Computed values

At the DFT-r2SCAN level, PbSiGe4 [Cc] shows an average nearest-neighbor distance around Pb (CN = 4) of 2.700 angstrom and an average nearest-neighbor distance around Si (CN = 4) of 2.419 angstrom.